{"compound": "Ti2GaAl", "space_group": "No. 123", "method": "DFT (r2SCAN)", "remark": "metallic, and in good metals electrons carry most of the heat", "B/G ratio": 1.56, "longitudinal sound velocity [km/s]": 6.74, "transverse speed of sound [km/s]": 3.97, "average elastic wave velocity vm [km/s]": 4.40, "Debye temperature θD [K]": 523, "minimum lattice thermal conductivity [W/m·K]": 1.3}
{"compound": "WRu6In5", "space_group": "Cmmm", "method": "DFT (r2SCAN)", "heat of formation [eV atom⁻¹]": -0.04}
{"compound": "TaCoAs2", "space_group": "Pnma", "method": "r2SCAN+rVV10", "heat of formation [eV atom⁻¹]": -0.10}
{"compound": "CoTiTe2", "space_group": "No. 64", "method": "r2SCAN+rVV10", "heat of formation [eV atom⁻¹]": -0.55}
{"compound": "MoRu3", "space_group": "P-6m2", "method": "DFT (r2SCAN)", "avg. Bader vol. (Mo) [Å³]": 13.6, "avg. Bader vol. (Ru) [Å³]": 14.2}
{"compound": "Ba2HfOS3", "space_group": "Immm", "method": "DFT (r2SCAN)", "barium phonon band centre [cm⁻¹]": 86, "hafnium phonon band centre [cm⁻¹]": 129, "oxygen phonon band centre [cm⁻¹]": 330, "sulfur phonon band centre [cm⁻¹]": 219}
{"compound": "Zr3Ni2Cu4", "space_group": "No. 189", "method": "DFT (r2SCAN)", "wavelength of the reflectance dip [nm]": 670, "reflectivity at the dip [%]": 50}
{"compound": "LaMnAuGe2", "space_group": "I-4m2", "method": "DFT (r2SCAN)", "Re(ε) at 633 nm": 9.7, "imaginary relative permittivity (2nk) at 633 nm": 17}
{"compound": "Cr6Rh5Pt", "space_group": "No. 71", "method": "v2-sregTM", "remark": "doubtful", "D(E) averaged from about 0.4 eV below to about 0.4 eV above EF [states/eV per atom]": 0.979, "spin polarization near the Fermi level [%]": 16.24}
{"compound": "Ca2Pd17", "space_group": "No. 166", "method": "DFT (r2SCAN)", "imaginary part of the interband dielectric function at 0.5 eV": 103, "imaginary part of the interband dielectric function at 0.75 eV": 70, "imaginary part of the interband dielectric function at 1 eV": 44, "imaginary part of the interband dielectric function at 1.25 eV": 33, "imaginary part of the interband dielectric function at 1.5 eV": 25, "imaginary part of the interband dielectric function at 2 eV": 18}
{"compound": "Yb2O2(CO3)", "space_group": "Cmcm", "method": "DFT (r2SCAN)", "effective electron mass in the b direction [m0]": 12, "electron effective mass me* along the a direction [m0]": 17}
{"compound": "YNiAu", "space_group": "No. 12", "method": "DFT (r2SCAN)", "reflectivity (450 nm) [%]": 54, "reflectivity (550 nm) [%]": 56, "reflectivity (633 nm) [%]": 57, "reflectivity (650 nm) [%]": 58}
{"compound": "LaRhSi", "space_group": "No. 198", "method": "DFT (r2SCAN)", "shear modulus [GPa]": 19, "Young's modulus E [GPa]": 55}
{"compound": "MgCdZnS3", "space_group": "No. 8", "method": "HISS", "theoretical band gap [eV]": 3.67}
{"compound": "Na2TiCl4", "space_group": "No. 55", "method": "r2SCAN+U", "avg. Bader vol. (Na) [Å³]": 9.6, "avg. Bader vol. (Ti) [Å³]": 12.2, "avg. Bader vol. (Cl) [Å³]": 31.6}
{"compound": "Tl4Br3F2", "space_group": "No. 12", "method": "r2SCAN+rVV10", "density of states at the Fermi level [per eV per atom]": 0.42}
{"compound": "Y5PdIn4", "space_group": "P4/mmm", "system": "(110) surface, 9.9 Å film", "method": "DFT (PBEsol)", "vacuum work function [eV]": 3.47}
{"compound": "GaP", "space_group": "No. 136", "lab value": "GaP (zincblende, F-43m): formation enthalpy -100.4 kJ/mol (298.15 K)", "method": "PET-OMAD-S (machine-learned potential)", "heat of formation [eV atom⁻¹]": -0.32}
{"compound": "CuC2O2N2H10Cl2", "space_group": "No. 2", "method": "r2SCAN+rVV10", "C 2p orbital occupancy per atom": 3.0, "DOS-weighted average of E − E_VBM over occupied C 2p states [eV]": -5.56, "O 2p orbital occupancy per atom": 4.1, "DOS-weighted average of E − E_VBM over occupied O 2p states [eV]": -4.35, "Cl 3p orbital occupancy per atom": 5.6, "DOS-weighted average of E − E_VBM over occupied Cl 3p states [eV]": -1.95}
{"compound": "HfO2", "space_group": "Pca21", "system": "F on O's site next to a vacancy of O", "method": "hybrid DFT (HSE06)", "magnetic moment (q = +3) [Bohr magnetons]": 0, "magnetic moment (q = +2) [Bohr magnetons]": 1, "magnetic moment (q = +1) [Bohr magnetons]": 0, "magnetic moment (q = 0) [Bohr magnetons]": 1, "magnetic moment (q = -1) [Bohr magnetons]": 0, "magnetic moment (q = -3) [Bohr magnetons]": 0}
{"compound": "fluorite-type PtGa2", "space_group": "Fm-3m", "method": "DFT (r2SCAN)", "magnetic moment [μB per atom]": 0.00}
{"compound": "Rb2Zn2OS2", "space_group": "No. 12", "method": "r2SCAN shifted to the HSE06 gap", "photon energy hν at the 1 per micron onset of direct absorption [eV]": 3.66, "theoretical offset of the absorption onset above the band gap [eV]": 0.08, "photon energy hν at the 10 per micron onset of direct absorption [eV]": 4.52, "coefficient of direct absorption for 589 nm light [per μm]": 0.00, "ideal solar cell efficiency for a 0.5 μm thick absorber with direct absorption only [%]": 0.7}
{"compound": "Bi3AsSe3Te3", "space_group": "No. 160", "method": "r2SCAN+D3(BJ)", "theoretical smallest valence-to-conduction band gap at the same k-point [eV]": 0.637}
{"compound": "PtTl2F6", "space_group": "No. 164", "system": "ε_[1-100] = -3%, uniaxial", "method": "DFT (r2SCAN)", "reflectance at 589 nm [%]": 12.57, "refractive index at 589 nm": 2.098, "imaginary part of the refractive index at 589 nm": 0.000, "refractive index at 193 nm": 2.354, "imaginary part of the refractive index at 193 nm": 0.946}
{"compound": "NbO2", "space_group": "No. 205", "method": "hybrid DFT (HSE06)", "remark": "doubtful: a missing or small moment may come from starting with too little spin, or none", "max. Γ phonon freq. (computed cell) [cm⁻¹]": 526.0}
{"compound": "Cu2AlCl6", "space_group": "Ibam", "method": "r2SCAN+rVV10", "V/N [A^3/atom]": 24.3}
{"compound": "Cu2GeTeS2", "space_group": "Imm2", "system": "(101) surface", "method": "r2SCAN+rVV10", "remark": "may be polar", "specific surface energy [J/m2]": 0.52}
{"compound": "Sc2Ru12P7", "space_group": "No. 174", "method": "DFT (r2SCAN)", "bulk modulus K [GPa]": 244}
{"compound": "InP", "space_group": "No. 136", "system": "(0 0 1) face, 18.7 Å thick layer", "lab value": "InP (phase not stated): surface ionisation energy 5.69 eV (photothreshold)", "method": "DFT (r2SCAN)", "surface ionization potential (IP) [eV]": 5.35}
{"compound": "beta-FeB", "space_group": "No. 62", "lab value": "saturation moment per atom 0.56 μB (FeB type, bulk magnetic measurements)", "method": "DFT (PBEsol)", "magnetic moment [μB per atom]": 0.56}
{"compound": "CsGdHgSe3", "space_group": "No. 63", "method": "PBE0", "μ_spin(Gd) [Bohr magnetons]": 7.01}
{"compound": "BaZn2H6", "space_group": "No. 12", "method": "DFT (r2SCAN)", "energy above the hull (EAH) [meV per atom]": 48, "cohesive energy per atom [eV atom⁻¹]": 2.37, "mass density [g cm⁻³]": 4.05}